HSE06 predicts that Si_Hf in amorphous O-Hf (33.3 at.% Hf, balance O) (remark: this method missed its lab check; a learned potential made the glass) has a standard deviation over sites of the vertical level above valence band (charge +1 to 0) of 0.50 eV and a standard deviation over sites of the vertical level above valence band (charge -2 to -1) of 0.50 eV.